First-principles data

According to r2SCAN meta-GGA, Sc2S3 [Pnma] has an average self-force constant of Sc of 125 N/m and an average self-force constant of S of 119 N/m. At the r2SCAN+rVV10 level, rhombohedral WS2 shows an average self-force constant of W of 447 N/m and an average self-force constant of S of 229 N/m. According to r2SCAN meta-GGA, Lu2O2S [P-3m1] has an average self-force constant of Lu of 225 N/m, an average self-force constant of O of 188 N/m and an average self-force constant of S of 125 N/m. At the r2SCAN meta-GGA level, Cs2HAsO4·2H2O [P2_1/c] shows an average self-force constant of Cs of 33 N/m, an average self-force constant of H of 238 N/m, an average self-force constant of As of 797 N/m and an average self-force constant of O of 352 N/m. According to r2SCAN meta-GGA, YbCo2 [Fd-3m] has an average self-force constant of Yb of 115 N/m and an average self-force constant of Co of 101 N/m. According to r2SCAN meta-GGA, BaYAgS3 [Cmcm] has an average self-force constant of Ag of 75 N/m, an average self-force constant of Ba of 59 N/m, an average self-force constant of Y of 112 N/m and an average self-force constant of S of 96 N/m. According to r2SCAN+rVV10, SrAg2SiSe3S [P1] has an average self-force constant of Ag of 53 N/m, an average self-force constant of Sr of 45 N/m, an average self-force constant of Si of 258 N/m, an average self-force constant of Se of 122 N/m and an average self-force constant of S of 132 N/m. According to r2SCAN meta-GGA, Sc5Ge4 [Pnma] has an average self-force constant of Sc of 108 N/m and an average self-force constant of Ge of 112 N/m. At the r2SCAN+rVV10 level, Y3Ag4InS8 [R-3m] shows an average self-force constant of Ag of 22 N/m, an average self-force constant of Y of 123 N/m, an average self-force constant of In of 91 N/m and an average self-force constant of S of 93 N/m. According to r2SCAN meta-GGA, BaSnTeO6 [P312] has an average self-force constant of Ba of 84 N/m, an average self-force constant of Sn of 442 N/m, an average self-force constant of Te of 735 N/m and an average self-force constant of O of 226 N/m. According to r2SCAN+U, ZnMnF6 [R-3] has an average self-force constant of Zn of 164 N/m, an average self-force constant of Mn of 633 N/m and an average self-force constant of F of 152 N/m. At the r2SCAN meta-GGA level, SrZn5 [P6/mmm] shows an average self-force constant of Sr of 84 N/m and an average self-force constant of Zn of 64 N/m.